First-principles data

r2SCAN+SOC predicts that holes in Mg2ZrO4 (C2/m) has a Seebeck coefficient at 300 K (doping 1e+18 per cm³) of 576 μV/K, a Seebeck coefficient at 300 K (doping 1e+19 per cm³) of 379 μV/K, a Seebeck coefficient at 300 K (doping 1e+20 per cm³) of 195 μV/K and a Seebeck coefficient at 300 K (doping 1e+21 per cm³) of 91 μV/K.
r2SCAN+SOC predicts that free carriers (electrons) in ordered SrSe0.5S0.5 (R-3m) has a Seebeck coefficient at 300 K (doping 1e+18 per cm³) of -494 μV/K, a Seebeck coefficient at 300 K (doping 1e+19 per cm³) of -298 μV/K, a Seebeck coefficient at 300 K (doping 1e+20 per cm³) of -124 μV/K and a Seebeck coefficient at 300 K (doping 1e+21 per cm³) of -31 μV/K.
HSE06+SOC predicts that holes in ordered Sr0.2Ca0.8O (C2/m) has a Seebeck coefficient at 300 K (doping 1e+18 per cm³) of 638 μV/K, a Seebeck coefficient at 300 K (doping 1e+19 per cm³) of 441 μV/K, a Seebeck coefficient at 300 K (doping 1e+20 per cm³) of 254 μV/K and a Seebeck coefficient at 300 K (doping 1e+21 per cm³) of 106 μV/K.
HSE06+SOC predicts that free carriers (electrons) in Pb1 Te2 (Pa-3) has a Seebeck coefficient at 300 K (doping 1e+18 per cm³) of -106 μV/K, a Seebeck coefficient at 300 K (doping 1e+19 per cm³) of -112 μV/K, a Seebeck coefficient at 300 K (doping 1e+20 per cm³) of -147 μV/K and a Seebeck coefficient at 300 K (doping 1e+21 per cm³) of -77 μV/K.
r2SCAN+SOC predicts that free carriers (electrons) in Er1 Pt1 Sb1 (F-43m) (remark: The undoped crystal's own electrons and holes change the coefficient by 10 μV/K or more up to 10¹⁸ per cm³ at 600 K and up to 10¹⁹ at 900 K, and the second set's often at heavier doping and lower temperature too. Those values hang on the gap, and on giving electrons and holes the same relaxation time. In the DFT code and without spin-orbit coupling, HSE06 gives these bands a gap of 0.67 eV) has a Seebeck coefficient at 300 K (doping 1e+18 per cm³) of -104 μV/K, a Seebeck coefficient at 300 K (doping 1e+19 per cm³) of -63 μV/K, a Seebeck coefficient at 300 K (doping 1e+20 per cm³) of -126 μV/K and a Seebeck coefficient at 300 K (doping 1e+21 per cm³) of -71 μV/K.
r2SCAN+SOC predicts that holes in S8 Si2 Sr1 Y2 (Cc) (remark: The holes are so heavy that they may hop rather than move in bands, which the calculation assumes) has a Seebeck coefficient at 300 K (doping 1e+18 per cm³) of 693 μV/K, a Seebeck coefficient at 300 K (doping 1e+19 per cm³) of 494 μV/K and a Seebeck coefficient at 300 K (doping 1e+20 per cm³) of 295 μV/K.
r2SCAN+SOC gives electrons in CaB2O2(OH)4 (C2/c) a Seebeck coefficient at 300 K (doping 1e+18 per cm³) of -418 μV/K, a Seebeck coefficient at 300 K (doping 1e+19 per cm³) of -226 μV/K and a Seebeck coefficient at 300 K (doping 1e+20 per cm³) of -76 μV/K.
HSE06+SOC predicts that free carriers (electrons) in O6 Re2 Sb1 (C2/c) has a Seebeck coefficient at 300 K (doping 1e+18 per cm³) of -4 μV/K, a Seebeck coefficient at 300 K (doping 1e+19 per cm³) of -4 μV/K, a Seebeck coefficient at 300 K (doping 1e+20 per cm³) of -4 μV/K and a Seebeck coefficient at 300 K (doping 1e+21 per cm³) of -4 μV/K.
r2SCAN+SOC predicts that holes in Cu1 P1 S3 Tl1 (P21/c) (remark: The holes are so heavy that they may hop rather than move in bands, which the calculation assumes) has a Seebeck coefficient at 300 K (doping 1e+18 per cm³) of 723 μV/K, a Seebeck coefficient at 300 K (doping 1e+19 per cm³) of 525 μV/K, a Seebeck coefficient at 300 K (doping 1e+20 per cm³) of 327 μV/K and a Seebeck coefficient at 300 K (doping 1e+21 per cm³) of 129 μV/K.
r2SCAN+SOC gives electrons in MgAl2S4 (Pnma) a Seebeck coefficient at 300 K (doping 1e+18 per cm³) of -516 μV/K, a Seebeck coefficient at 300 K (doping 1e+19 per cm³) of -319 μV/K and a Seebeck coefficient at 300 K (doping 1e+20 per cm³) of -137 μV/K.
HSE06+SOC predicts that holes in silver metatitanate (Ag2TiO3) (C2/c) has a Seebeck coefficient at 300 K (doping 1e+18 per cm³) of 665 μV/K, a Seebeck coefficient at 300 K (doping 1e+19 per cm³) of 467 μV/K, a Seebeck coefficient at 300 K (doping 1e+20 per cm³) of 271 μV/K and a Seebeck coefficient at 300 K (doping 1e+21 per cm³) of 105 μV/K.
HSE06+SOC predicts that electrons in Pb8Zn(BO3)6 (R-3) has a Seebeck coefficient at 300 K (doping 1e+18 per cm³) of -674 μV/K, a Seebeck coefficient at 300 K (doping 1e+19 per cm³) of -475 μV/K, a Seebeck coefficient at 300 K (doping 1e+20 per cm³) of -278 μV/K and a Seebeck coefficient at 300 K (doping 1e+21 per cm³) of -88 μV/K.